Computed values

Q: What does r2SCAN meta-GGA give for Cs3KHf2O6 (P21/m)?
A: The total spin moment is 0.00 μB/formula unit.